Calculated properties

Ge2 Mg2 Sr1 Zn2 [R-3m, rhombohedral]
functional: r²SCAN
closest Mg–Zn contact distance: 2.66 Å
closest Zn–Ge contact distance: 2.69 Å
closest Sr–Ge contact distance: 3.29 Å

C16H12N2O5Pb [C2/c]
functional: r²SCAN+rVV10
closest H–C contact distance: 1.08 Å
closest C–O contact distance: 1.25 Å
closest N–C contact distance: 1.32 Å
nearest-neighbour C–C distance: 1.36 Å
closest N–Pb contact distance: 2.55 Å

In1 Ir1 N1 Sr2 [P4/mmm, tetragonal]
functional: r²SCAN
closest Ir–N contact distance: 1.89 Å
closest Sr–N contact distance: 2.79 Å
closest Sr–In contact distance: 3.37 Å

Ni1 Sn2 Ti8 [Cm, monoclinic]
functional: r²SCAN
closest Ti–Ni contact distance: 2.33 Å
nearest-neighbour Ti–Ti distance: 2.61 Å
closest Ti–Sn contact distance: 2.84 Å

N1 Ti4 Zr1 [C2/c, monoclinic]
functional: r²SCAN
closest Ti–N contact distance: 2.06 Å
closest Zr–Ti contact distance: 2.95 Å

Ba1 Ca2 I8 Pb1 [P2/m, monoclinic]
functional: r²SCAN+rVV10
closest Ca–I contact distance: 3.12 Å
closest Pb–I contact distance: 3.21 Å
closest Ba–I contact distance: 3.39 Å

Ga2 Pd1 Sr2 Zn1 [Ibam, orthorhombic]
functional: r²SCAN
closest Pd–Ga contact distance: 2.59 Å
closest Zn–Ga contact distance: 2.62 Å
closest Sr–Zn contact distance: 3.23 Å

Ba1 Ru1 Y3 [P63/mmc, hexagonal]
functional: r²SCAN
closest Y–Ru contact distance: 2.73 Å
closest Ba–Y contact distance: 3.91 Å

Ba2 Ir1 Mg1 O6 [Fm-3m, cubic]
functional: r²SCAN
closest Ir–O contact distance: 1.94 Å
closest Mg–O contact distance: 2.10 Å
closest Ba–O contact distance: 2.86 Å

PmHoO2Te [P21/m]
functional: r²SCAN
closest Ho–O contact distance: 2.19 Å
closest Pm–O contact distance: 2.31 Å
closest Ho–Te contact distance: 3.17 Å

Rb8O3I2 [C2/m]
functional: r²SCAN+rVV10
closest Rb–O contact distance: 2.67 Å
closest Rb–I contact distance: 3.62 Å

Gd5 O1 Sn3 [I4/mcm, tetragonal]
functional: r²SCAN
closest Gd–O contact distance: 2.27 Å
nearest-neighbour Sn–Sn distance: 3.07 Å
closest Gd–Sn contact distance: 3.18 Å

Ge9 K4 O20 [I41/a, tetragonal]
functional: r²SCAN
closest Ge–O contact distance: 1.74 Å
closest K–O contact distance: 2.64 Å

Cu9 Sc2 Y1 [R-3m, rhombohedral]
functional: r²SCAN
nearest-neighbour Cu–Cu distance: 2.47 Å
closest Y–Cu contact distance: 2.88 Å
closest Sc–Cu contact distance: 2.89 Å

Tl2AgCeCl6 [P21/c]
functional: r²SCAN+U
closest Ag–Cl contact distance: 2.72 Å
closest Ce–Cl contact distance: 2.76 Å
closest Tl–Cl contact distance: 3.19 Å

K8 O6 Pa1 [R-3, rhombohedral]
functional: r²SCAN+rVV10
closest Pa–O contact distance: 2.23 Å
closest K–O contact distance: 2.53 Å

Ba2 Hf1 O4 [I4/mmm, tetragonal]
functional: r²SCAN
closest Hf–O contact distance: 2.08 Å
closest Ba–O contact distance: 2.65 Å

Cu1 Hf1 Sc1 Zr1 [P4mm, tetragonal]
functional: r²SCAN
closest Hf–Cu contact distance: 2.78 Å
closest Sc–Cu contact distance: 2.83 Å
closest Hf–Zr contact distance: 3.11 Å

Cl1 Fr6 I5 [C2/m, monoclinic]
functional: r²SCAN+rVV10
closest Fr–Cl contact distance: 3.62 Å
closest Fr–I contact distance: 3.85 Å

In1 Li1 S1 Se1 [I212121, orthorhombic]
functional: r²SCAN
closest Li–S contact distance: 2.45 Å
closest In–S contact distance: 2.49 Å
closest Li–Se contact distance: 2.55 Å

C17H10N4O5 [C2/c, monoclinic]
functional: r²SCAN+rVV10
closest H–O contact distance: 1.01 Å
closest H–N contact distance: 1.02 Å
closest C–H contact distance: 1.08 Å
closest C–O contact distance: 1.22 Å
closest C–N contact distance: 1.30 Å
nearest-neighbour C–C distance: 1.38 Å

Ba3 Mo1 O9 Pu2 [Pc, monoclinic]
functional: r²SCAN+U
closest Mo–O contact distance: 2.02 Å
closest Pu–O contact distance: 2.20 Å
closest Ba–O contact distance: 2.79 Å

Ag2 Sn2 Te3 [P21/c, monoclinic]
functional: r²SCAN+rVV10
closest Ag–Te contact distance: 2.77 Å
closest Sn–Te contact distance: 3.02 Å

LaVO4 (lanthanum orthovanadate) [P4/nbm, tetragonal]
functional: r²SCAN
closest V–O contact distance: 1.72 Å
closest La–O contact distance: 2.53 Å